First-principles data

We ran DFT (r2SCAN) on CdSe (Fm-3m) and found that its unit cell volume is 183.8 Å³ and its number of formula units Z is 4. We ran r2SCAN+D4 on K<sub>2</sub>HSBr (P2<sub>1</sub>/m) and found that its volume of the conventional unit cell is 279.3 Å³, its number of formula units Z is 2 and its volume per atom is 27.93 Å³. When Ag3In2 (P-3m1) is calculated with DFT (r2SCAN), the unit-cell volume is 105.4 Å³ and the number of atoms in the cell is 5. When B3As2Sb (P3m1) is calculated with PET-OMAD-S+D3(BJ) (machine-learned potential), the unit cell volume is 87.73 Å³ and the number of formula units Z is 1.